Computed values

* DyAsTe (Pnma, #62): r²SCAN elastic constant (C44) 48.2 GPa, elastic constant (C55) 41.2 GPa, elastic constant (C66) 69.3 GPa
* Y$_{2}$CoNiAl$_{4}$ (Amm2, #38): r²SCAN elastic constant (C11) 172 GPa, elastic constant (C12) 82.5 GPa, elastic constant (C13) 56.8 GPa, elastic constant (C22) 175 GPa, elastic constant (C23) 65.3 GPa, elastic constant (C33) 131 GPa
* SrYCuTeS$_{2}$ (Cmcm, #63): r2SCAN+rVV10 (remark: elastically unstable) elastic constant (C11) 132 GPa, elastic constant (C12) 31.4 GPa, elastic constant (C13) 13.2 GPa, elastic constant (C22) 65.5 GPa, elastic constant (C23) 23.2 GPa, elastic constant (C33) 89.3 GPa
* Ba$_{2}$In$_{2}$Sn$_{2}$As (C2/m, #12): r²SCAN elastic constant (C46) 4.1 GPa
* LiBiHfS4 (Imma): r²SCAN elastic constant (C44) 31.2 GPa, elastic constant (C55) 31.5 GPa, elastic constant (C66) 16.1 GPa
* CaSn(PO4)2 (C2/c): r²SCAN elastic constant (C11) 97.4 GPa, elastic constant (C12) 40.0 GPa, elastic constant (C13) 35.7 GPa, elastic constant (C22) 207 GPa, elastic constant (C23) 76.1 GPa, elastic constant (C33) 149 GPa
* SnPTe$_{3}$ (Pc, #7): r2SCAN+rVV10 elastic constant (C11) 40.1 GPa, elastic constant (C12) 19.9 GPa, elastic constant (C13) 8.7 GPa, elastic constant (C22) 35.5 GPa, elastic constant (C23) 16.2 GPa, elastic constant (C33) 30.8 GPa
* Nb$_{4}$SiC$_{3}$ MAX phase: r²SCAN elastic constant (C11) 403 GPa, elastic constant (C12) 179 GPa, elastic constant (C13) 190 GPa, elastic constant (C33) 352 GPa, elastic constant (C44) 203 GPa
* K2NiF4-type Ba2RuO4 (I4/mmm): r²SCAN elastic constant (C11) 233 GPa, elastic constant (C12) 65.3 GPa, elastic constant (C13) 74.5 GPa, elastic constant (C33) 190 GPa, elastic constant (C44) 42.5 GPa, elastic constant (C66) 66.9 GPa
* YCl$_{3}$·6H$_{2}$O (P2/c, #13): r2SCAN+rVV10 elastic constant (C44) 7.5 GPa, elastic constant (C55) 12.2 GPa, elastic constant (C66) 13.7 GPa, elastic constant (C15) 3.9 GPa, elastic constant (C25) 1.5 GPa, elastic constant (C35) -2.3 GPa
* MnSnRuO6 (P42nm): r2SCAN+U elastic constant (C11) 262 GPa, elastic constant (C12) 180 GPa, elastic constant (C13) 151 GPa, elastic constant (C33) 473 GPa, elastic constant (C44) 113 GPa, elastic constant (C66) 209 GPa
* In$_{2}$Se$_{3}$ (Cc, #9): r2SCAN+rVV10 elastic constant (C11) 52.5 GPa, elastic constant (C12) 19.0 GPa, elastic constant (C13) 14.9 GPa, elastic constant (C22) 47.6 GPa, elastic constant (C23) 11.2 GPa, elastic constant (C33) 65.8 GPa
* C$_{10}$H$_{12}$CdN$_{10}$O$_{4}$S$_{2}$ (P2$_{1}$/c, #14): r2SCAN+rVV10 elastic constant (C46) 10.3 GPa
* Ag$_{2}$ZnNiF$_{6}$ (P$\bar{1}$, #2): r2SCAN+U elastic constant (C45) -2.8 GPa, elastic constant (C46) -0.6 GPa, elastic constant (C56) 1.1 GPa
* C10H28Cl4P4Si (P-1): r2SCAN+rVV10 elastic constant (C11) 14.7 GPa, elastic constant (C12) 6.9 GPa, elastic constant (C13) 10.9 GPa, elastic constant (C22) 15.5 GPa, elastic constant (C23) 10.9 GPa, elastic constant (C33) 19.8 GPa
* K2[B(OH)3](C2O4) (Pnma): r2SCAN+rVV10 elastic constant (C11) 79.4 GPa, elastic constant (C12) 16.5 GPa, elastic constant (C13) 44.2 GPa, elastic constant (C22) 29.2 GPa, elastic constant (C23) 19.3 GPa, elastic constant (C33) 92.0 GPa